Computed values

Task: estimate the r²SCAN+rVV10 result for PtPdTe₃ (R3̄).
Answer: energy above the hull (EAH) 98 meV atom⁻¹, atomisation energy per atom 3.92 eV atom⁻¹, N(E_F) 0.43 per eV per atom, bare Sommerfeld coefficient 5.00 mJ/(mol K²), density ρ 9.21 g/cc and formation energy with SOC -0.290 eV atom⁻¹

Task: estimate the r2SCAN meta-GGA result for amorphous Co₇₉B₂₁ alloy (remark: a learned potential made the glass).
Answer: vibrational entropy S_vib at room temperature 3.01 k_B per atom and zero-point vibrational energy (ZPVE) 48.9 meV atom⁻¹

Q: What does PBEsol+DMFT give for AlAuTi (P6̄m2)?
A: The electronic specific-heat coefficient γ is 8.319 mJ/(mol K²).

Q: What does PBEsol+DMFT give for Pb₄Fe (P4/mcc)?
A: The electronic specific-heat coefficient γ is 67.45 mJ/(mol K²).

Task: estimate the r²SCAN+U result for CrMnO₄ (Cmcm).
Answer: vibrational entropy S_vib at T = 50 K 7.2 J/(mol K), vibrational entropy S_vib at T = 100 K 28.8 J/(mol K), vibrational entropy S_vib at T = 200 K 76.8 J/(mol K), vibrational entropy S_vib at T = 298 K 117.0 J/(mol K), vibrational entropy S_vib at T = 600 K 204.0 J/(mol K) and vibrational entropy S_vib at T = 1000 K 275.4 J/(mol K)

Q: What does PBEsol+DMFT give for CaFeSb2 (P4/nmm)?
A: The electronic specific-heat coefficient γ is 12.512 mJ/(mol K²).

Q: What does r2SCAN meta-GGA give for BiAu₇Sr₂ (P4̄m2)?
A: The energy above the hull (EAH) is 66 meV atom⁻¹, the atomisation energy per atom is 3.47 eV atom⁻¹, the N(E_F) is 0.31 per eV per atom, the bare Sommerfeld coefficient is 7.2 mJ/(mol K²), the density ρ is 12.28 g/cc and the formation energy with SOC is -0.468 eV atom⁻¹.

Task: estimate the r2SCAN meta-GGA result for Ti₂HfC₂ (R3̄m).
Answer: energy above the hull (EAH) 71 meV atom⁻¹, atomisation energy per atom 7.03 eV atom⁻¹, N(E_F) 0.55 per eV per atom, bare Sommerfeld coefficient 6.55 mJ/(mol K²), density ρ 7.53 g/cc and formation energy with SOC -0.841 eV atom⁻¹

Q: What does r2SCAN meta-GGA give for ZnNi₂Mg₃La₂ (Cm)?
A: The energy above the hull (EAH) is 6 meV atom⁻¹, the atomisation energy per atom is 3.22 eV atom⁻¹, the N(E_F) is 0.56 per eV per atom, the bare Sommerfeld coefficient is 10.56 mJ/(mol K²) and the density ρ is 5.23 g/cc.

Task: estimate the PBEsol+DMFT result for RhIrW₂ (P4/mmm).
Answer: electronic specific-heat coefficient γ 4.176 mJ/(mol K²)

Task: estimate the DFT (PBEsol) result for Al₂InSb₃ (I4̄m2).
Answer: lowest optical phonon frequency at Γ (imaginary shown as negative) 44.52 1/cm, isotropically averaged linear thermal expansion coefficient (TEC) at room temperature 4.315 10⁻⁶/K, mode-averaged Grüneisen parameter at room temperature 0.518, C_P(T = 300 K) 140.04 J/(mol K) and 298.15 K entropy 222.00 J/(mol K)

Task: estimate the r2SCAN meta-GGA result for Ba(ClO₄)₂·3H₂O (P6₃/m).
Answer: vibrational entropy S_vib at T = 50 K 54 J/(mol K), vibrational entropy S_vib at T = 100 K 138 J/(mol K), vibrational entropy S_vib at T = 200 K 276 J/(mol K), vibrational entropy S_vib at T = 298 K 384 J/(mol K), vibrational entropy S_vib at T = 600 K 626 J/(mol K) and vibrational entropy S_vib at T = 1000 K 834 J/(mol K)
When Ba(ClO4)2·3H2O (P63/m) is measured, the standard entropy is 94 cal/(mol K) for Ba(ClO4)2(H2O)3 (298 K).